First-principles data

crystal	method	remark	n(633 nm)
amorphous 43.9In2O3–56.1SnO2 (mol%)	r2SCAN with HSE06's shift	a learned potential made the glass	2.120
amorphous In66Mg19Sn15 oxide	r2SCAN with HSE06's shift	a learned potential made the glass	2.056